Calculated properties

MACE-MPA-0 (machine-learned potential) predicts that Zn3Al in P4/mmm has a unit cell volume (Z = 1) of 62.30 Å³.